First-principles data

| Formula | Space group | Functional | Remark | Lowest plasmon energy (best-conducting or mean polarization) [eV] |
|---|---|---|---|---|
| Fe$_{5}$Co$_{2}$ | R$\bar{3}$m | r2SCAN, for the best-conducting or the mean polarisation | above a zero of ε1 at 2.27 eV that is too damped to count | 6.99 |
| TiWN2 | P4/mmm | r2SCAN, for the best-conducting or the mean polarisation | above a zero of ε1 at 3.87 eV that is too damped to count | 16.81 |